Simulation summary

1. Fe2Co3Ni2 (C2/m, monoclinic), (100) face, 3.8 Å film: DFT (r2SCAN) E_vac − EF 4.19 eV
2. ZrCu2Zn (Fm-3m, cubic), (111) face, a half layer of Cu termination above Zr: DFT (r2SCAN) E_vac − EF 3.70 eV
3. Cu5Al4 (I4/mmm, tetragonal), (110) face, 5.6 Å film: DFT (r2SCAN) (remark: doubtful: the k-mesh, or the interpolation on it, may be too coarse) E_vac − EF 4.37 eV
4. Rh2Pd3, (0001) film, about 11 Å thick ({111} on the underlying cubic axes), with Cu for the outermost Rh: PBEsol+SOC E_vac − EF 4.81 eV
5. SrTiPt2Al (I-4m2, tetragonal), (103) face, Al termination above Pt: DFT (r2SCAN) E_vac − EF 3.62 eV
6. Zr2TcAl3 (P63/mmc, hexagonal), (11-20) face: DFT (r2SCAN) E_vac − EF 4.13 eV
7. Sc2NbC3 (Immm), (130) surface: DFT (r2SCAN) E_vac − EF 4.46 eV
8. FeSb2 (Pnnm, orthorhombic), (210) face, no spin: DFT (PBEsol) E_vac − EF 4.51 eV
9. Zr3N4 (Cmmm, orthorhombic), (010) face: DFT (r2SCAN) E_vac − EF 4.64 eV
10. Ba5Al5Si (P-6m2, hexagonal), (0001) face, a half layer of Ba termination above BaSi: DFT (r2SCAN) E_vac − EF 2.07 eV
11. TiIr (Cmmm, orthorhombic), (131) face: DFT (r2SCAN) E_vac − EF 4.12 eV
12. YCo3Ni2 (P6/mmm), (20-21) surface: DFT (r2SCAN) E_vac − EF 3.92 eV
13. Y4In2O (P21/m), (010) surface, ending in half a plane of Y over Y2In2O: DFT (r2SCAN) E_vac − EF 2.68 eV
14. BaAuSn, slab model of the (11-20) surface, about 12 Å thick, with Pb for the outermost Sn: hybrid DFT (HSE06) E_vac − EF 3.55 eV
15. V2Mo (P-3m1, trigonal), (21-30) face: DFT (r2SCAN) E_vac − EF 4.41 eV
16. NiIn2 (Fddd, orthorhombic), (100) face, 7.9 Å film: hybrid DFT (HSE06) E_vac − EF 4.01 eV
17. Mg2RhCu3 (R-3m), (20-25) surface: DFT (r2SCAN) E_vac − EF 3.88 eV
18. ScPd3Au2 (Cmmm, orthorhombic), (131) face: DFT (r2SCAN) E_vac − EF 4.61 eV
19. TaMo3Se8 (Pm), sheet, 2 layers: DFT (r2SCAN) E_vac − EF 5.50 eV
20. ZrRu3C (Pm-3m, cubic), (111) face, a half layer of C termination above ZrRu3: DFT (r2SCAN) E_vac − EF 5.01 eV
21. Ni3P-type Ta3Ge, (110) face: DFT (r2SCAN) E_vac − EF 3.88 eV
22. Y2MgCu2 (P4/mbm, tetragonal), (201) face: DFT (r2SCAN) E_vac − EF 3.42 eV
23. AgZn2Ga (P4/mmm), (110) surface, 9.6 Å film: HISS (remark: doubtful) E_vac − EF 4.28 eV
24. Sr2MgPt4Sn3 (P-4m2, tetragonal), (001) face, Sr termination above Pt: DFT (r2SCAN) E_vac − EF 2.05 eV
25. Cr8Ru5, (10-11) film, about 8 Å thick, with Ta for the outermost Cr: hybrid DFT (HSE06) E_vac − EF 4.19 eV
26. SrCuBi (P63/mmc, hexagonal), (11-20) face, 6.9 Å film: DFT (PBEsol) (remark: doubtful) E_vac − EF 3.79 eV
27. Ni2Fe3Sn(PO4)6 (R3, rhombohedral), (10-14) face, 2 O termination above FeSnO2: DFT (r2SCAN) E_vac − EF 7.29 eV
28. Mg8In (I4/mmm, tetragonal), (301) face: DFT (r2SCAN) E_vac − EF 3.88 eV
29. Ba2CaPt7B2 (R-3m, rhombohedral), (10-11) face, Pt termination above Ba: DFT (r2SCAN) E_vac − EF 3.05 eV
30. Fe5Ni3 (Cmmm, orthorhombic), (001) face, Fe3Ni termination above Fe2Ni2: DFT (r2SCAN) E_vac − EF 4.77 eV
31. NiPdAs (P-62m), (10-10) surface, ending in Pd over As: DFT (r2SCAN) E_vac − EF 4.77 eV
32. FeIr5 (Cm, monoclinic), (010) face, 5.4 Å film: DFT (PBEsol) E_vac − EF 4.96 eV